Simulation summary

crystal	symmetry	case	method	remark	result
Cu2ZnSiSe4	Pmn21	interstitial H	hybrid DFT (HSE06)	-	trap level Et − Ev (+1/−1) 0.73 eV; trap depth Ec − Et (+1/−1) 1.02 eV
hafnon (hafnium(IV) silicate)	-	oxygen-site fluorine	PBE0	the host may rearrange around F_O(-1)	trap level Et − Ev (+1/−1) 5.87 eV
monoclinic hafnium(IV) oxide	-	titanium–aluminum complex (Ti(Hf)–Al(Hf))	PBE0	the host may rearrange around Al_Hf–Ti_Hf(+1)	trap level Et − Ev (+1/0) 0.94 eV
zinc-blende GaP	F-43m	Mg on Ga's site next to Zn on Ga's site	hybrid DFT (HSE06)	-	trap level Et − Ev (−1/−2) 0.39 eV; trap depth Ec − Et (−1/−2) 1.85 eV
ordered Mg0.5Zn0.5Se	No. 33	selenium on the zinc site	hybrid DFT (HSE06)	-	trap level Et − Ev (+2/+1) 0.34 eV; trap depth Ec − Et (+2/+1) 2.78 eV; trap level Et − Ev (+1/0) 0.72 eV; trap depth Ec − Et (+1/0) 2.40 eV; trap level Et − Ev (0/−2) 2.00 eV; trap depth Ec − Et (0/−2) 1.12 eV
Nb2O14S3	No. 33	vacancy on the oxygen sublattice, site 4a at 0.12 0.65 0.23	hybrid DFT (HSE06)	-	trap level Et − Ev (+2/+1) 2.27 eV; trap depth Ec − Et (+2/+1) 2.47 eV; trap level Et − Ev (+1/0) 3.51 eV; trap depth Ec − Et (+1/0) 1.24 eV
silver orthothiophosphate	No. 31	sulfur-site arsenic, site 4b at 0.22 0.66 0.57	r2SCAN with HSE06 band edges	further charges may be stable	trap level Et − Ev (0/−1) 1.12 eV; trap depth Ec − Et (0/−1) 1.12 eV
BiSbTe3	No. 10	bismuth-site lead	hybrid DFT (HSE06)	-	trap level Et − Ev (0/−1) 0.00 eV; trap depth Ec − Et (0/−1) 0.64 eV
wurtzite GaN	P63mc	C on N's site next to interstitial Li	DFT (r2SCAN)	-	trap level Et − Ev (+1/0) -0.04 eV
sodium praseodymium telluride NaPrTe2	No. 227	praseodymium-site magnesium	r2SCAN+rVV10 with HSE06 band edges	further charges may be stable; 4f levels left out	trap level Et − Ev (0/−1) 0.22 eV; trap depth Ec − Et (0/−1) 1.41 eV
tellurium(VI) oxide	No. 167	copper interstitial defect	r2SCAN with HSE06 band edges	further charges may be stable	trap level Et − Ev (+3/+2) 1.26 eV; trap depth Ec − Et (+3/+2) 1.67 eV; trap level Et − Ev (+2/+1) 2.44 eV
ScNbO4	Pnc2	Cl on O's site, site 4c at 0.19 0.21 0.29	hybrid DFT (HSE06)	further charges may be stable	trap level Et − Ev (+1/0) 4.06 eV; trap depth Ec − Et (+1/0) 0.86 eV
potassium manganese chromium oxide K3MnCrO8	No. 160	potassium-site praseodymium, site 3a at 0 0 0	hybrid DFT (HSE06)	further charges may be stable; 4f levels left out	trap level Et − Ev (+2/+1) 0.63 eV; trap depth Ec − Et (+2/+1) 1.42 eV
ScYO2Se	No. 11	oxygen-site nitrogen, site 2e at 0.97 0.25 0.1	hybrid DFT (HSE06)	-	trap level Et − Ev (+1/−1) 0.54 eV; trap depth Ec − Et (+1/−1) 2.71 eV
bismuth orthoborate	No. 14	oxygen-site nitrogen, site 4e at 0.26 0.02 0.36	hybrid DFT (HSE06)	-	trap level Et − Ev (+1/0) 0.08 eV; trap depth Ec − Et (+1/0) 4.34 eV; trap level Et − Ev (0/−1) 1.07 eV; trap depth Ec − Et (0/−1) 3.36 eV
glassy O0.6La0.4	-	nitrogen interstitial defect, mean over sites	DFT (r2SCAN)	the same calculation in HSE06 failed its lab check; a learned potential made the glass	trap level Et − Ev (+1/−3) 1.70 eV
zinc vanadium nitride Zn2VN3	No. 36	vanadium on the zinc site	r2SCAN with HSE06 band edges	further charges may be stable	trap level Et − Ev (+3/+2) 1.09 eV; trap depth Ec − Et (+3/+2) 1.26 eV; trap level Et − Ev (+2/+1) 1.44 eV; trap depth Ec − Et (+2/+1) 0.90 eV
dipotassium telluride	No. 225	tellurium-site iodine	hybrid DFT (HSE06)	-	trap level Et − Ev (+1/0) 2.85 eV; trap depth Ec − Et (+1/0) 0.14 eV
double perovskite barium indium tantalate	-	oxygen-site fluorine	r2SCAN with HSE06 band edges	further charges may be stable	trap level Et − Ev (+1/0) 4.82 eV; trap depth Ec − Et (+1/0) 1.06 eV
ilmenite-type lithium metaniobate	No. 148	oxygen self-interstitial	hybrid DFT (HSE06)	-	trap level Et − Ev (+4/+3) 0.28 eV; trap depth Ec − Et (+4/+3) 5.21 eV; trap level Et − Ev (+3/+2) 1.06 eV; trap depth Ec − Et (+3/+2) 4.43 eV; trap level Et − Ev (+2/+1) 1.39 eV; trap depth Ec − Et (+2/+1) 4.10 eV
ZnO2	Pa-3	F on O's site	hybrid DFT (HSE06)	further charges may be stable	trap level Et − Ev (0/−1) 1.08 eV; trap depth Ec − Et (0/−1) 3.39 eV
tetragonal yttrium orthoniobate	No. 88	vacancy on the niobium sublattice	r2SCAN with HSE06 band edges	-	trap level Et − Ev (+2/+1) 1.50 eV; trap depth Ec − Et (+2/+1) 3.95 eV; trap level Et − Ev (+1/0) 1.82 eV; trap depth Ec − Et (+1/0) 3.64 eV
InGaZnO4	P2/m	Hf on In's site next to W on In's site, an ordered alloy	DFT (r2SCAN)	Hf_In–W_In(+4) may not be converged	trap level Et − Ev (+4/+3) 1.07 eV
cesium silver telluride CsAg5Te3	No. 136	tellurium-site fluorine, site 4f at 0.4 0.4 0	hybrid DFT (HSE06)	-	trap level Et − Ev (+1/0) 0.51 eV; trap depth Ec − Et (+1/0) 0.01 eV
Cd2SO6H2	No. 15	oxygen-site nitrogen, site 8f at 0.11 0.42 0.41	hybrid DFT (HSE06)	-	trap level Et − Ev (+1/0) 0.77 eV; trap depth Ec − Et (+1/0) 3.80 eV; trap level Et − Ev (0/−1) 2.34 eV; trap depth Ec − Et (0/−1) 2.24 eV
HfS2	R-3m	Cl on S's site, site 6c at 0 0 0.21	r2SCAN+rVV10 with HSE06 band edges	-	trap level Et − Ev (+1/0) 1.80 eV; trap depth Ec − Et (+1/0) 0.02 eV
SiSeS	No. 12	silicon-site aluminum	DD-RSH-CAM	further charges may be stable	trap level Et − Ev (0/−1) 1.01 eV; trap depth Ec − Et (0/−1) 2.98 eV
bismuth scandium oxide	No. 161	vacancy on the oxygen sublattice	DD-RSH-CAM	further charges may be stable	trap level Et − Ev (+2/0) 3.10 eV; trap depth Ec − Et (+2/0) 1.78 eV; trap level Et − Ev (0/−2) 3.79 eV; trap depth Ec − Et (0/−2) 1.08 eV
Rb2Cu2TiS4	P42/mcm	Er on Cu's site	hybrid DFT (HSE06)	4f levels left out	trap level Et − Ev (+2/0) 1.24 eV; trap depth Ec − Et (+2/0) 1.40 eV
dilithium cyanamide	No. 139	nitrogen self-interstitial	r2SCAN with HSE06 band edges	-	trap level Et − Ev (+1/0) 2.61 eV; trap depth Ec − Et (+1/0) 2.28 eV; trap level Et − Ev (0/−1) 3.47 eV; trap depth Ec − Et (0/−1) 1.42 eV; trap level Et − Ev (−1/−2) 4.00 eV; trap depth Ec − Et (−1/−2) 0.89 eV
C6H7BrO3	No. 19	vacancy on the bromine sublattice	DD-RSH-CAM	-	trap level Et − Ev (+1/0) 1.54 eV; trap depth Ec − Et (+1/0) 5.76 eV; trap level Et − Ev (0/−1) 5.31 eV; trap depth Ec − Et (0/−1) 1.99 eV
half-Heusler NiYSb	-	antimony-site tin	r2SCAN with HSE06 band edges	-	trap level Et − Ev (0/−1) 0.02 eV; trap depth Ec − Et (0/−1) 0.42 eV